r²SCAN gives K2V2H3FCl4 [Fmmm] (remark: doubtful: it includes the strain energy of another functional's geometry) an alloy formation enthalpy from the P4/mmm parent compounds KVF₂Cl₂ and KVH₂Cl₂ of -10.63 meV/atom.